Computed values

At the r2SCAN level, monoclinic Ca2Ag2In3 (C2/m) shows a bulk modulus of 53 GPa. According to r2SCAN+rVV10, monoclinic Ga2Te2S (Cc) has a bulk modulus of 30 GPa. At the r2SCAN level, Sc3CrPd12 (P4/mmm) shows a bulk modulus of 160 GPa. At the r2SCAN level, tetragonal Pt2NiGa (I4/mmm) shows a bulk modulus of 217 GPa.